First-principles data

We ran rev-vdW-DF2 on Ca2P in R-3m, rhombohedral and found that its volume of the conventional unit cell (hexagonal axes) is 306.3 Å³ and its number of formula units Z is 3.
When Mg2SSe in R-3m, rhombohedral is calculated with LDA, the volume of the conventional unit cell (hexagonal axes) is 218.2 Å³ and the number of formula units Z is 3.
We ran r²SCAN on KBiTi2O6 in Pma2, orthorhombic and found that its conventional cell volume (Z = 2) is 257.2 Å³.
We ran PET-MAD-S 1.6 (machine-learned potential) on ZrTiSi4 in Amm2 and found that its unit cell volume is 185.0 Å³, its number of formula units Z is 2 and its volume per atom is 15.41 Å³.
We ran PW91 on MgGeN2 in P3m1, trigonal and found that its unit cell volume is 50.38 Å³, its number of formula units Z is 1 and its volume per atom is 12.60 Å³.
When NaCuO in P4/mmm is calculated with PBE, the cell volume is 44.18 Å³ and the number of atoms in the cell is 3.
When Ni2Ag2Sn3 in Amm2, orthorhombic is calculated with PBEsol, the volume of the unit cell (Z = 2) is 259.9 Å³.
We ran r²SCAN on ordered ZnAs0.5P0.5 in Pca21, orthorhombic and found that its conventional cell volume is 292.3 Å³ and its number of atoms in the cell is 16.
When Sc3Pd in Immm, orthorhombic is calculated with r2SCAN+rVV10, the unit cell volume is 166.8 Å³, the number of formula units Z is 2 and the volume per atom is 20.85 Å³.
When AuAgSn4 in Fd-3m, cubic is calculated with PET-OMat-S (machine-learned potential), the unit cell volume (Z = 16) is 2503 Å³ and the volume per atom is 26.08 Å³.
When BaMg2AuCd in I4mm, tetragonal is calculated with SevenNet-0 (machine-learned potential) (remark: doubtful: it relaxed to a cell whose proportions differ from the given one's by over 8%), the conventional cell volume (Z = 2) is 282.7 Å³.
When UPu2HfN4 in P2/m, monoclinic is calculated with r²SCAN, the unit cell volume is 113.0 Å³ and the number of formula units Z is 1.
When Cs3KAg4O4 in Imm2, orthorhombic is calculated with PBEsol, the unit cell volume is 607.1 Å³, the number of formula units Z is 2 and the volume per atom is 25.30 Å³.
When Fr2AgSbBr2Cl4 in I4/mmm, tetragonal is calculated with TM, the volume of the unit cell (Z = 2) is 632.9 Å³ and the volume per atom is 31.64 Å³.
We ran PBEsol on LuInOS in Cmme and found that its unit cell volume (Z = 4) is 299.3 Å³.
We ran PBEsol on Pb4SnSe2Te3 in Cm, monoclinic and found that its cell volume is 617.2 Å³ and its number of formula units Z is 2.
We ran r2SCAN+rVV10 on La2Rh3Ga in R-3m and found that its unit-cell volume (hexagonal axes, Z = 3) is 338.2 Å³.
We ran PBE+D3(BJ) on WMo2ReS8 in P3m1, trigonal and found that its unit cell volume is 206.4 Å³, its number of atoms in the cell is 12 and its volume per atom is 17.20 Å³.
When Ca2LaNbO6 in Fm-3m, cubic is calculated with SevenNet-l3i5 (machine-learned potential), the unit cell volume (40 atoms) is 642.7 Å³.
When Ga4Ge4Te3S in Pm is calculated with LDA, the unit cell volume is 310.2 Å³, the number of formula units Z is 1 and the volume per atom is 25.85 Å³.
When ThN2H2 in P21/c is calculated with r2SCAN+rVV10, the volume of the unit cell (Z = 4) is 222.0 Å³.
We ran r2SCAN+rVV10 on NiGe in C2/m, monoclinic and found that its unit cell volume is 209.8 Å³ and its number of formula units Z is 8.
When WSTe in R3m, rhombohedral is calculated with r2SCAN+rVV10, the conventional cell volume (hexagonal axes) is 193.8 Å³ and the number of formula units Z is 3.
We ran PBE on PbVN2 in R-3m, rhombohedral and found that its conventional cell volume (hexagonal axes) is 159.4 Å³ and its number of atoms in the cell is 12.